compound & symmetry & method & intrinsic carrier concentration at 900 K [cm^-3] \\
\hline
Sr2Bi2O2S3 & C2/m & r2SCAN + SOC & 3.3e+16 \\